[DFT-HSE06] alpha-alumina, zirconium substituting for aluminum next to carbon substituting for oxygen (remark: C_O–Zr_Al(-2) is lower with its parts further apart; C_O–Zr_Al(-2) has rearranged away from the named sites; the host may rearrange around C_O–Zr_Al(-2); C_O–Zr_Al(-3) has rearranged away from the named sites; the host may rearrange around C_O–Zr_Al(-3)): (2−/3−) thermodynamic transition level above the valence band edge = 8.04 eV, (2−/3−) thermodynamic transition level below the conduction band edge = 0.06 eV